According to DFT (PBEsol), tetragonal FePtCoNi₅ (No. 123) has a volume of the conventional unit cell (8 atoms) of 89.34 Å³.